crystal; symmetry; functional; result
ordered CdTe0.5Se0.5; P-4m2; PET-MAD-S 1.6+D3(BJ) (machine-learned potential); "unit cell volume 125.7 Å³; number of atoms in the cell 4"
CsNaSe; P4/nmm; PET-OMAD-S+D3(BJ) (machine-learned potential); "unit cell volume (Z = 2) 182.7 Å³; volume per atom 30.45 Å³"
SrCu; P63/mmc; r²SCAN; unit cell volume (Z = 4) 249.6 Å³
Sc2Zn; Cmcm; PET-OMat-S (machine-learned potential); "unit cell volume 248.7 Å³; number of atoms in the cell 12; volume per atom 20.72 Å³"
rhombohedral aluminium trifluoride; -; PBE; "unit cell volume (hexagonal axes) 282.7 Å³; number of formula units Z 6"
CrGaSe3; Cmc21; rVV10; unit cell volume (Z = 4) 462.0 Å³
YCdIn2; C2/m; PBEsol; "unit cell volume (8 atoms) 185.0 Å³; volume per atom 23.13 Å³"
Ge2Sb2Se3S2; P-3m1; optB86b-vdW; "unit cell volume 216.2 Å³; number of atoms in the cell 9; volume per atom 24.02 Å³"
ScTiB4; P6/mmm; r²SCAN; "unit cell volume 55.44 Å³; number of atoms in the cell 6"
trichromium silicide; Pm-3n; HSE12s+SOC; "unit cell volume (Z = 2) 86.83 Å³; volume per atom 10.85 Å³"
LiAgAl2Te4; Pm; r2SCAN+rVV10; "unit cell volume 231.0 Å³; number of formula units Z 1"
MgGeTeO6; P312; r²SCAN; "unit cell volume 97.29 Å³; number of formula units Z 1; volume per atom 10.81 Å³"